Computed values

vdW-DF-cx predicts that hexagonal SrBa₂I₆ (space group P-62m) has a unit cell volume of 348.4 Å³, a number of atoms in the cell of 9 and a volume per atom of 38.71 Å³. rVV10 gives trigonal MnSeTe (space group P3m1) a unit cell volume of 71.94 Å³ and a number of atoms in the cell of 3. GGA-PBEsol predicts that monoclinic AlGa₂InSb₄ (space group Cm) has a unit-cell volume of 483.7 Å³, a number of formula units Z of 2 and a volume per atom of 30.23 Å³. r²SCAN predicts that orthorhombic MoAl₂O₆ (space group Pbcn) has a cell volume (Z = 4) of 340.2 Å³. r²SCAN gives Sr6ScAl(BO3)6 (space group R-3) a volume of the conventional unit cell (hexagonal axes, Z = 3) of 1130 Å³. GGA-PBE gives tetragonal BeP₂O₆ (space group I-42d) a unit cell volume (Z = 4) of 465.1 Å³. GGA-PBEsol gives orthorhombic RuIrScAs₂ (space group F222) a cell volume (20 atoms) of 331.4 Å³. MACE-MPA-0 (machine-learned potential) gives rock-salt ZnO (space group Fm-3m) a unit-cell volume (8 atoms) of 81.43 Å³. r²SCAN predicts that K3CuMo2O8 (space group C2/c) has a cell volume V of 933.5 Å³, a number of atoms in the cell of 56 and a volume per atom of 16.67 Å³. r²SCAN gives In3PAsSb (space group Cm) a cell volume (Z = 4) of 710.2 Å³. r²SCAN gives rhombohedral Bi₂Ag₃KRb₂ (space group R-3m) a unit cell volume (hexagonal axes, Z = 3) of 826.0 Å³. GGA-PBEsol predicts that hexagonal Al₆ThLu (space group P-6m2) has a unit cell volume of 157.2 Å³ and a number of formula units Z of 1. GGA-PBE predicts that rhombohedral Be₁₄Cu₃Y₂ (space group R3m) has a conventional cell volume (hexagonal axes) of 616.2 Å³ and a number of atoms in the cell of 57. r2SCAN+rVV10 predicts that trigonal Ga₆Cs₂Ge₃Te₁₄ (space group P-3m1) has a volume of the conventional unit cell of 848.5 Å³ and a number of formula units Z of 1. GGA-PBEsol gives cubic Al₃Ca₄LiN₆ (space group Im-3m) a cell volume V of 435.0 Å³ and a number of formula units Z of 2. r²SCAN gives rhombohedral Pd₃S₈ (space group R-3) a conventional cell volume (hexagonal axes, Z = 3) of 605.2 Å³ and a volume per atom of 18.34 Å³.